First-principles data

At the DFT-PBEsol level, Pt4GeV in P-6m2, #187 shows a conventional cell volume (Z = 1) of 88.85 Å³.

At the DFT-r2SCAN level, magnesium vanadium oxide (Mg3V2O5) in P2_1/m, #11 shows a conventional cell volume (Z = 2) of 190.8 Å³.

According to DFT-r2SCAN, Ti4C2SnP in P-6m2 has a unit cell volume of 109.9 Å³ and a number of formula units Z of 1.

At the DFT-r2SCAN level, Ba2Pd4AlSn in P-3m1 shows a volume of the conventional unit cell (Z = 1) of 200.5 Å³.

According to PET-OMAD-S (machine-learned potential), Ga2InP2Sb in Cm, #8 has a cell volume V (12 atoms) of 291.6 Å³.

According to r²SCAN+rVV10, C15H12N4O4S in P-1, #2 has a unit cell volume of 722.2 Å³ and a number of formula units Z of 2.

According to DFT-r2SCAN, AgNaO in P4/mmm has a cell volume V of 45.97 Å³ and a number of formula units Z of 1.

According to DFT-HSE06, In6PAs5 in R3, #146 has a unit cell volume (hexagonal axes, Z = 3) of 1005 Å³.

According to rMS-RPBEl, cesium thallium gallium oxide (Cs3Tl2GaO6) in C2/m, #12 has a unit cell volume of 426.3 Å³ and a number of formula units Z of 2.

According to PET-OMAD-S (machine-learned potential), Pb6TeS2Se3 in Cm, #8 has a cell volume V of 690.1 Å³, a number of atoms in the cell of 24 and a volume per atom of 28.76 Å³.

At the PBE+D3(BJ) level, chromium iodide (CrI2) in Cmc2_1, #36 shows a conventional cell volume of 376.3 Å³ and a number of atoms in the cell of 12.

At the DFT-r2SCAN level, NiCaSiGe2 in I4mm, #107 shows a volume of the unit cell of 173.6 Å³ and a number of formula units Z of 2.

According to DFT-PBEsol, Ca3MgAg2 intermetallic in P4/mmm, #123 has a volume of the conventional unit cell of 156.6 Å³ and a number of atoms in the cell of 6.

At the PET-OMat-S (machine-learned potential) level, Ca2EuZn2Ga in I4/mmm shows a unit cell volume (Z = 4) of 611.3 Å³.

At the DFT-r2SCAN level, francium strontium fluoride (FrSr2F5) in I4/mmm, #139 shows a unit cell volume (Z = 2) of 325.2 Å³.

According to rVV10, GeScSbS4 in R3m has a cell volume (hexagonal axes) of 483.7 Å³ and a number of atoms in the cell of 21.

According to DFT-r2SCAN, Ca2Rh3Al intermetallic in R-3m, #166 has a volume of the unit cell (hexagonal axes, 18 atoms) of 319.3 Å³.

According to DFT-r2SCAN, TaWVRu intermetallic in F-43m, #216 has a unit cell volume (16 atoms) of 240.6 Å³.

At the DFT-r2SCAN level, Pt4Sr2SbAs3 in P-4m2, #115 shows a conventional cell volume of 208.9 Å³ and a number of formula units Z of 1.

According to DFT-PBEsol, AuEuTeF in P4/nmm, #129 has a cell volume (Z = 2) of 166.6 Å³ and a volume per atom of 20.83 Å³.

According to AM05, nickel tin germanide (Ni4Sn5Ge3) in P-43m, #215 has a unit cell volume of 217.1 Å³, a number of atoms in the cell of 12 and a volume per atom of 18.09 Å³.

According to DFT-HSE06, TaNa3S2Se2 in Fmm2, #42 has a unit cell volume of 800.6 Å³ and a number of formula units Z of 4.

According to BEEF-vdW, double perovskite Ba2LiO6I has a unit cell volume of 569.6 Å³ and a number of formula units Z of 4.

According to r²SCAN+rVV10, MoMnSb2 in Pnnm has a unit cell volume (Z = 4) of 313.8 Å³ and a volume per atom of 19.61 Å³.